ScInS3 (Cmc2_1) was studied in HSE06+D3, where its unit-cell volume equals 446.8 Å³, its number of formula units Z equals 4 and its volume per atom equals 22.34 Å³. Cu3Mn(SeO3)4 (P-1) was studied in r²SCAN+U, where its unit-cell volume (Z = 1) equals 237.2 Å³. PbZnSSe (P-6m2) was studied in rev-vdW-DF2, where its unit-cell volume (8 atoms) equals 233.7 Å³. Within r²SCAN+rVV10, C6H3KN8O9 (P-1) is found to have a unit-cell volume (54 atoms) of 594.5 Å³. lutetium niobate (I4_1/amd) was studied in DFT (PBEsol), where its unit-cell volume equals 334.0 Å³ and its number of atoms in the cell equals 24. ScInTe3 (Cmc21) was studied in r²SCAN+rVV10, where its unit-cell volume (20 atoms) equals 660.2 Å³. Within DFT (PBEsol), MgAs2 (Cmce) is found to have a unit-cell volume of 768.6 Å³ and a number of formula units Z of 12. Within r²SCAN+rVV10, SrAuP (P63/mmc) is found to have a unit-cell volume of 136.6 Å³, a number of formula units Z of 2 and a volume per atom of 22.76 Å³.